{"compound": "monoclinic In4BAs3Sb2", "space_group": "Cm, monoclinic", "method": "PBEsol", "conventional cell volume [Å³]": 539.6, "number of atoms in the cell": 20, "volume per atom [Å³]": 26.98}